Calculated properties

When Tb5Li3Te8 (space group R-3m) is calculated with r²SCAN+rVV10, harmonic, at constant volume, the r²SCAN-calculated harmonic lattice heat capacity Cv at 298 K is 387 J/(mol K).
When BiNiTi (space group Pmma) is calculated with r²SCAN+rVV10, the E above hull is 55 meV/atom, the cohesive energy is 4.41 eV per atom, the DOS(EF) is 0.57 per eV per atom, the unenhanced Sommerfeld coefficient γ is 4.05 mJ/(mol K²), the theoretical density is 8.75 g/cm3 and the formation energy per atom including spin-orbit coupling is -0.267 eV per atom.
We ran PBEsol+DMFT on D022 NbAl3 (space group I4/mmm) (-0.5% uniaxial strain along [100]) and found that its linear specific heat coefficient γ is 1.628 mJ/(mol K²).
We ran r²SCAN+U on KLi3Fe(C2O4)3 (space group C2/c) and found that its 50 K vibrational entropy is 46 J/(mol K), its 100 K vibrational entropy is 131 J/(mol K), its 200 K vibrational entropy is 290 J/(mol K), its 298 K vibrational entropy is 419 J/(mol K), its 600 K vibrational entropy is 708 J/(mol K) and its 1000 K vibrational entropy is 964 J/(mol K).
When Au2AgF12 (space group P-1) is calculated with r²SCAN+rVV10, the Cv (T = 50 K) is 84 J/(mol K), the Cv (T = 100 K) is 165 J/(mol K), the Cv (T = 200 K) is 260 J/(mol K), the Cv (T = 298 K) is 306 J/(mol K), the Cv (T = 600 K) is 352 J/(mol K) and the Cv (T = 1000 K) is 366 J/(mol K).
When WBeB (space group P63/mmc) is calculated with r²SCAN, quasi-harmonic to first order, at constant pressure, with the electrons' part, if any, the CP (r²SCAN, T = 300 K) is 50.1 J/(mol K).
When InGeSbO6 (space group P4_2nm) is calculated with r2SCAN, the Cv (T = 50 K) is 17.1 J/(mol K), the Cv (T = 100 K) is 58.5 J/(mol K), the Cv (T = 200 K) is 124.2 J/(mol K), the Cv (T = 298 K) is 162.9 J/(mol K), the Cv (T = 600 K) is 205.2 J/(mol K) and the Cv (T = 1000 K) is 216.9 J/(mol K).
When Cd3Te2S (space group P3m1) is calculated with r²SCAN+rVV10, the Cv (T = 50 K) is 70.2 J/(mol K), the Cv (T = 100 K) is 113.4 J/(mol K), the Cv (T = 200 K) is 138.0 J/(mol K), the Cv (T = 298 K) is 144.0 J/(mol K), the Cv (T = 600 K) is 148.2 J/(mol K) and the Cv (T = 1000 K) is 149.4 J/(mol K).
When Pt3YB (space group P4mm) is calculated with r2SCAN, the E above hull is 0.0 meV/atom, the cohesive energy is 6.48 eV per atom, the DOS(EF) is 0.17 per eV per atom, the unenhanced Sommerfeld coefficient γ is 1.95 mJ/(mol K²), the theoretical density is 14.39 g/cm3 and the formation energy per atom including spin-orbit coupling is -0.970 eV per atom.
We ran PBEsol+DMFT on Ti3Sn (space group Pm-3m) and found that its linear specific heat coefficient γ is 18.484 mJ/(mol K²).
We ran r²SCAN+rVV10 on MoV4Se9S (space group R3m) and found that its E above hull is 12 meV/atom, its cohesive energy is 4.39 eV per atom, its DOS(EF) is 0.05 per eV per atom, its unenhanced Sommerfeld coefficient γ is 1.8 mJ/(mol K²) and its theoretical density is 5.71 g/cm3.
When CoVP2 (space group Pmc2_1) is calculated with r2SCAN, the E above hull is 82 meV/atom, the cohesive energy is 4.70 eV per atom, the DOS(EF) is 0.30 per eV per atom, the unenhanced Sommerfeld coefficient γ is 2.88 mJ/(mol K²) and the theoretical density is 5.78 g/cm3.